With r²SCAN, we obtain for Y(SeO3)F (P-1, #2) a C44 of 27.6 GPa, a C55 of 11.7 GPa, a C66 of 12.4 GPa, a C14 of -10.0 GPa, a C15 of -6.7 GPa and a C16 of 6.5 GPa. Calculations on La2MnPd3Sn4 (P-4m2) with r²SCAN yield an enthalpy of formation of -0.78 eV atom⁻¹. Calculations on CdLu2SiO6 (R-3, #148) with PBEsol yield a second-order elastic constant C33 of 202.8 GPa, a second-order elastic constant C44 of 43.88 GPa, a ν_VRH of 0.330, a polycrystalline longitudinal sound velocity of 5.063 km/s, a transverse elastic wave velocity in the polycrystal of 2.553 km/s and an elastic Debye temperature θ_D of 378.1 K. Calculations on a neutral Ba-site vacancy (6-fold site) in Ba2SrCr2O8 (R3m, #160) (26-site supercell) with r²SCAN yield a mean outward relaxation of the nearest neighbours around the defect of 0.054 Å and a greatest distance moved by any host atom of 0.170 Å. With r²SCAN, we obtain for BaCaCuO3 (C2/m, #12) a C44 of 43.6 GPa, a C55 of 46.1 GPa, a C66 of 67.5 GPa, a C15 of 16.1 GPa, a C25 of 7.1 GPa and a C35 of -1.8 GPa. With rev-vdW-DF2, we obtain for InGa7Se5S3 (P3m1, #156) a calculated minimum vertical band gap of 0.764 eV. With HSE06, we obtain for Sr4LaMn5O13 (P2/m) a largest absolute integrated magnetization in any Mn atomic sphere of 3.33 μB. With r²SCAN with HSE06 band edges, we obtain for Si replacing N in pyrite-type GeN2 a FWHM at 300 K of the luminescence from electron capture by a centre of charge 0 of 0.40 eV. With r²SCAN, we obtain for a disordered solid solution of Sr4Hf1.143Ti1.857O10 (I4/mmm, #139) a ⟨d_NN(Hf–O)⟩ of 2.06 Å and a ⟨d_NN(Ti–O)⟩ of 1.97 Å. Calculations on La2TaON3 (Immm, #71) with r²SCAN yield a density-of-states mass of conduction electrons of 1.1 m₀, an effective density of states in the conduction band at 300 K of 2.9e+19 per cm³, an E_CB2 − E_CB1 of 0.59 eV, a hole mass of 0.83 m₀, a m_h* (DOS) of 1.8 m₀ and a N_V (300 K) of 5.9e+19 per cm³. With r²SCAN, we obtain for Sc5Ni2Sn (I4/mcm) a total spin magnetic moment with spin-orbit coupling of 0.44 μB per formula unit. Calculations on BaCu(PO4)F (P2_12_12_1, #19) (temp. 300 K) with r²SCAN yield a phonon frequency at which cumulative κ_lat reaches 50% of the total of 44 1/cm and a phonon frequency at which cumulative κ_lat reaches 90% of the total of 127 1/cm. With r²SCAN+rVV10, we obtain for GaAlAs2 (P6_3mc, #186) a theoretical density of 4.53 g/cm^3, an energy relative to competing phases of 6 meV atom⁻¹ and an energy of cohesion of 3.74 eV atom⁻¹. Calculations on Ag2InAlS2Se2 (P1, #1) with HISS yield an atomic volume of 24.4 Å3/atom. With PBEsol, we obtain for Mo2CoNi (Pmm2, #25) an elastic Debye temperature θ_D of 450.2 K. Calculations on Ta6S (P-1, #2) (temp. 300 K) with r²SCAN yield a third- to second-order force ratio F_3/F_2 in percent at classical thermal displacements of 12, a percentage of the inverse lifetime of heat-carrying phonons due to four-phonon collisions of 3 and a 100 × κ_C/(κ_P + κ_C) of 1. With r²SCAN+rVV10, we obtain for Sr3SnCl8 (I4/mmm, #139) a calculated electronic band gap of 4.01 eV. With r²SCAN+rVV10, we obtain for K2Zn2Te2S (C2/m, #12) an effective mass of holes in the b direction of 0.24 m₀, a hole effective mass along a direction 9° from [10−1] of 3.7 m₀ and a hole effective mass along a direction 24° from [101] of 6.3 m₀. Calculations on interstitial P in ferroelectric orthorhombic hafnium(IV) oxide (defect formation energy minimized over growth conditions) with r²SCAN with HSE06 band edges yield a formation energy (charge -2, Fermi level at VBM) of 14.99 eV and a formation energy (charge -3, Fermi level at VBM) of 18.48 eV. With r²SCAN, we obtain for Pd4AgAu4 (I4/mmm, #139) a compression modulus of 162 GPa. With r²SCAN, we obtain for FeNi8Pt2 (C2/m, #12) a DOS at E_F with SOC of 0.82 per eV per atom and a cohesive energy with SOC of 4.76 eV atom⁻¹. Calculations on Y2Pd3Ga5 (Cmc2_1, #36) with r²SCAN yield an atomic volume of 17.9 Å3/atom. With r²SCAN shifted to the HSE06 gap, we obtain for YIrO4 (P2_1/c, #14) a calculated blueshift of the absorption onset from the bandgap of 0.11 eV, an absorption threshold for vertical transitions at α = 10 μm⁻¹ of 1.47 eV, a direct absorption coefficient at 589 nm of 52 per μm and an ideal PCE at 0.5 μm absorber thickness (direct transitions only) of 29.3 %. Calculations on Ga2SiO4F2 (Pnma, #62) with r²SCAN + spin-orbit coupling yield a hole-band spin splitting of 0.00 meV, a spin-splitting parameter α of the valence band of 0.00 eV Å, an energy separation of the spin-split conduction bands of 0.00 meV and a linear spin-splitting coefficient of the conduction band of 0.00 eV Å.